r²SCAN+rVV10 run on trigonal SrMg2Sb2 (10-11) grown on scheelite-type HfGeO4 (103) finished: interface separation energy = 2.16 J m⁻², shortest interatomic distance across the interface = 1.96 Å, interface dipole Δ = -2.12 eV
r²SCAN+rVV10 run on In (101)–MgTiO3 (0001) (ilmenite structure) interface (remark: this method failed a lab check: a work of adhesion's change between two substrates) finished: work of interfacial separation per unit area = 0.650 J m⁻², W_adh (upper limit 2 × metal surface energy) = 0.648 J m⁻², contact angle = 75.3 degrees